First-principles data

crystal, space group, system, functional, remark, result
(001)-oriented K₂MgCl₄ surface, "I4/mmm, #139", terminated by Cl over K, r²SCAN+rVV10, -, out-of-plane displacement of outer chlorine atoms (positive away from the slab centre) 0.01 angstrom
SrAg₂InS₄, "I4̄2m, #121", -, r²SCAN, "metallic, and in good metals electrons carry most of the heat", B/G 2.53; longitudinal elastic wave velocity (v_l) 4.12 km s⁻¹; transverse sound velocity 2.10 km s⁻¹; Debye velocity 2.35 km s⁻¹; θ_Debye 246 K; amorphous limit of the lattice thermal conductivity 0.57 W/m·K
Sn₄PoSe₃, "Pm, #6", -, r²SCAN+rVV10, -, calculated smallest direct gap 0.79 eV; calculated E_g (with SOC) 0.24 eV
(010)-oriented SrScCuTe₃ surface, "P2₁/m, #11", slab thickness = 4.2 Å, MS1, -, surface electron affinity 3.17 eV